Simulation summary

crystal & method & magnetic moment [μB/atom] \\
\hline
orthorhombic perovskite CaVO₃ & r2SCAN+U & 0.00 \\